Simulation summary

Crystal	Functional	Remark	Result
rhombohedral B6P(01-12)/orthorhombic MgB7(001) stack	r2SCAN+rVV10	-	W_sep 3.92 J/m²; d_min (film–substrate) 1.71 angstrom; interface dipole 0.01 eV
Pmmn RuB2(001) on Pmn21 Cu3AsS4(010)	r2SCAN+rVV10	this method failed a lab check: work of separation	W_sep 2.31 J/m²
rock-salt KH(100)/hexagonal CuAlO2(10-10) stack	r2SCAN+rVV10	-	W_sep 0.348 J/m²; d_min (film–substrate) 1.66 angstrom; interface dipole -1.30 eV
cubic AlAs(100)/cubic CaS(100) stack, lattice match 2	r2SCAN+rVV10	-	W_sep 0.664 J/m²; d_min (film–substrate) 2.28 angstrom; interface dipole 2.01 eV
P-3m1 MgCl2(0001) on R-3m KBiS2(10-14), fit 2	r2SCAN+rVV10	-	W_sep 0.196 J/m²; d_min (film–substrate) 3.28 angstrom; interface dipole -0.123 eV
hexagonal WSe2(0001)/orthorhombic MgTe2O5(110) stack	r2SCAN+rVV10	-	W_sep 0.25 J/m²; d_min (film–substrate) 3.19 angstrom; interface dipole -0.10 eV
rhombohedral Ni3S2(10-11)/cubic ZrN(100) stack	r2SCAN+rVV10	-	W_sep 1.96 J/m²; d_min (film–substrate) 1.94 angstrom; junction contact potential 2.54 eV
R-3m KHoS2(10-14) on F-43m ZnTe(110)	r2SCAN+rVV10	-	W_sep 0.40 J/m²; d_min (film–substrate) 2.38 angstrom; interface dipole -1.16 eV
tetragonal CdZnTe2(100) [zincblende (110)]/cubic ScPtSb(110) stack	r2SCAN+rVV10	-	W_sep 1.45 J/m²; d_min (film–substrate) 2.62 angstrom; interface dipole -0.0737 eV
P63/mmc Re(0001) on Pbam Ca2SnO4(010)	r2SCAN+rVV10	this method failed a lab check: work of separation	W_sep 2.72 J/m²
fcc Pd(111)/hexagonal SrPd5(0001) stack	r2SCAN+rVV10	-	W_sep 3.42 J/m²; d_min (film–substrate) 2.71 angstrom; junction contact potential 0.288 eV
Fm-3m YSe(100) on I-42d ZnGeAs2(100)	r2SCAN+rVV10	this method failed a lab check: work of separation	W_sep 1.29 J/m²